{"compound": "MnIrCl₆", "space_group": "C2", "method": "rev-vdW-DF2", "total spin moment per formula unit [μB]": 4.0}